Within r²SCAN + spin-orbit coupling, rhombohedral MgB$_9$N (space group R-3m) is found to have a σ$_{aa}$/τ at zero doping and T = 900 K of 9e-05 ×10¹⁸ per Ω m s and an intrinsic c-axis conductivity per unit relaxation time (σ$_c$/τ) at T = 900 K of 0.00012 ×10¹⁸ per Ω m s.

Within HSE06 + spin-orbit coupling, orthorhombic Sb$_2$SeS$_2$ (space group Pnma) is found to have an intrinsic conductivity normalised by the relaxation time τ at 600 K of 0.0073 ×10¹⁸ per Ω m s and an intrinsic conductivity normalised by the relaxation time τ at 900 K of 0.16 ×10¹⁸ per Ω m s.